Calculated properties

Task: estimate the GGA-PBEsol result for CsCl-type LaIn.
Answer: volume of the unit cell (Z = 1) 59.02 Å³

Task: estimate the r²SCAN result for RbNaF<sub>2</sub> (P4/mmm).
Answer: volume of the unit cell 74.01 Å³ and number of formula units Z 1

Task: estimate the r²SCAN result for 2H-BaCoO<sub>3</sub>.
Answer: volume of the unit cell 130.4 Å³ and number of formula units Z 2

Task: estimate the r²SCAN result for Li<sub>5</sub>Sr<sub>2</sub>Pd<sub>5</sub> (Pmmm).
Answer: volume of the unit cell (12 atoms) 216.2 Å³

Task: estimate the r²SCAN result for HfReSi (P-62m).
Answer: volume of the unit cell (9 atoms) 140.8 Å³

Task: estimate the HSE result for Sr4Pt2Cd6Al5Ga3 (Fmm2).
Answer: volume of the unit cell (80 atoms) 1858 Å³

Task: estimate the GGA-PBEsol result for AgNO3 (P21212).
Answer: volume of the unit cell 127.8 Å³ and number of atoms in the cell 10

Q: What does r2SCANh give for KNa2AgAu2Se3 (C2/m)?
A: The volume of the unit cell (36 atoms) is 1025 Å³.

Task: estimate the PET-OMat-S (machine-learned potential) result for In<sub>5</sub>N<sub>2</sub>Sb<sub>3</sub> (Imm2).
Answer: volume of the unit cell 485.0 Å³ and number of formula units Z 2

Q: What does r²SCAN give for Lu<sub>2</sub>MgTe<sub>4</sub> (Fd-3m)?
A: The volume of the unit cell (Z = 8) is 1900 Å³ and the volume per atom is 33.93 Å³.

Q: What does r2SCAN+rVV10 give for SiP<sub>2</sub>O<sub>7</sub> (P6<sub>3</sub>/m)?
A: The volume of the unit cell is 228.8 Å³, the number of atoms in the cell is 20 and the volume per atom is 11.44 Å³.

Q: What does r²SCAN give for KCd2GaTe4 (I-4)?
A: The volume of the unit cell (Z = 2) is 600.5 Å³.

Task: estimate the PET-OMat-S (machine-learned potential) result for BaPt<sub>2</sub>P<sub>3</sub> (P2<sub>1</sub>/c).
Answer: volume of the unit cell 554.3 Å³ and number of atoms in the cell 24

Q: What does r²SCAN give for Ca2MgPd2 (Immm)?
A: The volume of the unit cell (Z = 2) is 226.4 Å³.

Task: estimate the r²SCAN result for Ag<sub>2</sub>CuSiSSe<sub>3</sub> (Cm).
Answer: volume of the unit cell 359.5 Å³, number of formula units Z 2 and volume per atom 22.47 Å³

Q: What does r2SCAN+rVV10 give for Cs<sub>2</sub>NbOF<sub>5</sub> (I4mm)?
A: The volume of the unit cell (Z = 2) is 370.6 Å³.

Q: What does r²SCAN give for Mn<sub>3</sub>P (I-4) (remark: doubtful)?
A: The volume of the unit cell is 413.6 Å³, the number of formula units Z is 8 and the volume per atom is 12.92 Å³.

Q: What does r²SCAN give for ZnAlGaSe<sub>2</sub>STe (P1)?
A: The volume of the unit cell is 175.8 Å³ and the number of formula units Z is 1.

Q: What does GGA-PBEsol give for TaW<sub>2</sub>Mo<sub>5</sub> (P4<sub>2</sub>/mmc)?
A: The volume of the unit cell (Z = 2) is 249.8 Å³ and the volume per atom is 15.61 Å³.

Q: What does optB88-vdW give for Cr<sub>2</sub>Ir (Cmcm)?
A: The volume of the unit cell (12 atoms) is 152.9 Å³.

Task: estimate the r2SCAN+rVV10 result for Bi2IrSe5 (P-1).
Answer: volume of the unit cell 1702 Å³, number of formula units Z 8 and volume per atom 26.59 Å³

Task: estimate the GGA-PBEsol result for Ta<sub>6</sub>RuCo (Pm-3).
Answer: volume of the unit cell 130.2 Å³ and number of atoms in the cell 8

Q: What does GGA-PBEsol give for AmOCl (P4/nmm)?
A: The volume of the unit cell (6 atoms) is 104.0 Å³ and the volume per atom is 17.34 Å³.

Q: What does r²SCAN give for V2O5 (P4/n)?
A: The volume of the unit cell (14 atoms) is 177.0 Å³.